Cr5 N6 (P6$_3$/mcm, #193), lithium interstitial defect by DFT (r2SCAN) (remark: may include the filling of a band) → single-atom lithium binding energy in the host 1.84 eV, single-Li insertion potential 1.84 V